Calculated properties

[r2SCAN+D3(BJ)-ATM] YNbO4 (P21, #4): volume of the conventional unit cell = 142.7 Å³, number of atoms in the cell = 12, volume per atom = 11.89 Å³
[DFT (PBEsol)] KCsClI (P4/mmm, #123): volume of the conventional unit cell = 181.3 Å³, number of formula units Z = 1, volume per atom = 45.32 Å³